r2SCAN predicts that CdAlPS in No. 160 has a volume of the unit cell (hexagonal axes, 12 atoms) of 269.8 Å³. r2SCAN gives MoNi2P2 in No. 164 a volume of the unit cell (Z = 1) of 64.91 Å³ and a volume per atom of 12.98 Å³. r2SCAN predicts that CsRbKIrBr6 in F-43m has a volume of the unit cell of 1392 Å³ and a number of formula units Z of 4. MACE-MPA-0 (machine-learned potential) predicts that FeZn6 in Fm-3m has a volume of the unit cell of 418.2 Å³, a number of formula units Z of 4 and a volume per atom of 14.94 Å³. PBE+D3(BJ) gives zinc germanium nitride (ZnGeN2) in No. 187 a volume of the unit cell of 51.04 Å³, a number of formula units Z of 1 and a volume per atom of 12.76 Å³. r2SCAN predicts that CaFeOS in No. 36 has a volume of the unit cell of 272.1 Å³, a number of atoms in the cell of 16 and a volume per atom of 17.01 Å³. r2SCAN gives Y5ThCo3C6 in Imm2 a volume of the unit cell of 486.3 Å³, a number of formula units Z of 2 and a volume per atom of 16.21 Å³. HSE06 gives Sr2HfSnN4 in No. 10 a volume of the unit cell of 114.5 Å³, a number of formula units Z of 1 and a volume per atom of 14.31 Å³. PET-MAD-S 1.6 (machine-learned potential) predicts that Na2CuCl3 in No. 164 has a volume of the unit cell of 119.1 Å³ and a number of atoms in the cell of 6. r2SCAN predicts that Na4AuI5 in R-3m has a volume of the unit cell (hexagonal axes, Z = 3) of 967.5 Å³. MACE-MPA-0 (machine-learned potential) gives Ru3Co5Ni2 in No. 8 a volume of the unit cell (Z = 2) of 237.7 Å³ and a volume per atom of 11.88 Å³. PET-OMAD-S (machine-learned potential) gives Ca2ZnSn in Amm2 a volume of the unit cell of 215.9 Å³ and a number of atoms in the cell of 8. r2SCAN gives Sc3GeC in No. 221 a volume of the unit cell (5 atoms) of 87.15 Å³. rVV10 gives Sn3Ge2Se10 in C2/m a volume of the unit cell (30 atoms) of 767.0 Å³. PBEsol gives MgSnZn2O4 in No. 156 a volume of the unit cell of 106.0 Å³ and a number of formula units Z of 1. PBE gives V2WFe3Co6 in R3m a volume of the unit cell (hexagonal axes) of 411.1 Å³, a number of atoms in the cell of 36 and a volume per atom of 11.42 Å³. r2SCAN gives HfRh2P2 in No. 164 a volume of the unit cell (Z = 1) of 77.39 Å³. MACE-MPA-0 (machine-learned potential) gives scheelite lanthanum niobate a volume of the unit cell of 348.6 Å³ and a number of formula units Z of 4. HSE06 gives Nb5Zn in P-62m a volume of the unit cell (6 atoms) of 106.4 Å³ and a volume per atom of 17.73 Å³. LDA gives NaMgBO3 in No. 15 a volume of the unit cell (Z = 4) of 230.8 Å³. r2SCAN+D4 predicts that Al5Ga3N4As4 in No. 8 has a volume of the unit cell (32 atoms) of 526.6 Å³ and a volume per atom of 16.46 Å³. SevenNet-l3i5 (machine-learned potential) gives V5Pt in Cmmm a volume of the unit cell of 167.1 Å³, a number of formula units Z of 2 and a volume per atom of 13.92 Å³. PET-MAD-S 1.6 (machine-learned potential) predicts that GeSSe in Pc has a volume of the unit cell (Z = 4) of 314.0 Å³. PBEsol predicts that CuAgBr2 in P-4m2 has a volume of the unit cell (Z = 1) of 100.2 Å³.